First-principles data

V_Si^{0} in anticotunnite magnesium silicide (Si-rich) was studied in r2SCAN, where its unrelaxed formation energy equals 1.52 eV.